Computed values

We ran r2SCAN+rVV10 on AlSiAsSe [P3m1] and found that its distance to the next valence band is 0.88 eV.

When CsLiTiO₃ [Cmcm] is calculated with r²SCAN, the distance to the next valence band is 0.01 eV.